{"formula": "FeSeS", "sg": "Pmn21", "xc": "vdW-DF-C09", "ΔEf [eV per atom]": -0.60}